Computed values

[r²SCAN] La4HfZr3O14 (space group #166): unit cell volume (hexagonal axes) = 945.9 Å³, number of formula units Z = 3
[r²SCAN] Co5Ir (space group #123): unit cell volume (6 atoms) = 69.59 Å³, volume per atom = 11.60 Å³